derived from G0W0@r2SCAN gives MgCd3Se4 in P-43m (start: r²SCAN) a calculated absolute deviation of the G₀W₀ quasiparticle gap from 2.3 eV of 0.14 eV.